Calculated properties

Formula; Symmetry; Functional; Remark; Result
monoclinic AgCu2Zn6; C2/m; r²SCAN; -; "stiffness coefficient c11 151 GPa; stiffness coefficient c12 107 GPa; stiffness coefficient c13 81.9 GPa; stiffness coefficient c22 127 GPa; stiffness coefficient c23 105 GPa; stiffness coefficient c33 143 GPa"
tetragonal Co8Ge; I4/mmm; r²SCAN; -; "stiffness coefficient c11 339 GPa; stiffness coefficient c12 77.4 GPa; stiffness coefficient c13 159 GPa; stiffness coefficient c33 249 GPa; stiffness coefficient c44 132 GPa; stiffness coefficient c66 43.1 GPa"
monoclinic Pd4PtTa2; C2/m; r²SCAN; -; stiffness coefficient c46 6.7 GPa
BaPd2S3; P41212; r²SCAN; elastically unstable; "stiffness coefficient c11 58.1 GPa; stiffness coefficient c12 59.3 GPa; stiffness coefficient c13 47.1 GPa; stiffness coefficient c33 117 GPa; stiffness coefficient c44 8.7 GPa; stiffness coefficient c66 4.4 GPa"
rhombohedral Ga2HgSe2; R-3m; r2SCAN+rVV10; -; "stiffness coefficient c11 78.8 GPa; stiffness coefficient c12 20.8 GPa; stiffness coefficient c13 9.9 GPa; stiffness coefficient c33 30.0 GPa; stiffness coefficient c44 6.4 GPa; stiffness coefficient c14 4.0 GPa"
Cr3Sb(PO4)6; P1; r2SCAN+U; -; "stiffness coefficient c11 140 GPa; stiffness coefficient c12 14.9 GPa; stiffness coefficient c13 43.6 GPa; stiffness coefficient c22 141 GPa; stiffness coefficient c23 46.6 GPa; stiffness coefficient c33 102 GPa"
tetragonal Ca2GaPd4Si3; P-4m2; r²SCAN; -; "stiffness coefficient c11 161 GPa; stiffness coefficient c12 64.0 GPa; stiffness coefficient c13 102 GPa; stiffness coefficient c33 155 GPa; stiffness coefficient c44 41.7 GPa; stiffness coefficient c66 26.9 GPa"
orthorhombic BHf4N2; Cmcm; r²SCAN; -; "stiffness coefficient c44 114 GPa; stiffness coefficient c55 130 GPa; stiffness coefficient c66 167 GPa"
La2IrAgAl; P21/m; r²SCAN; -; stiffness coefficient c46 7.0 GPa
trigonal Ba3Hf2O9Ti; P-3m1; r²SCAN; -; "stiffness coefficient c11 320 GPa; stiffness coefficient c12 99.9 GPa; stiffness coefficient c13 101 GPa; stiffness coefficient c33 317 GPa; stiffness coefficient c44 112 GPa; stiffness coefficient c14 -3.1 GPa"
orthorhombic B4Ca2CoRh4; Fmmm; r²SCAN; -; "stiffness coefficient c44 96.7 GPa; stiffness coefficient c55 82.0 GPa; stiffness coefficient c66 87.8 GPa"
monoclinic COY2; C2/c; r²SCAN; -; "stiffness coefficient c44 107 GPa; stiffness coefficient c55 104 GPa; stiffness coefficient c66 108 GPa; stiffness coefficient c15 5.2 GPa; stiffness coefficient c25 -0.9 GPa; stiffness coefficient c35 2.6 GPa"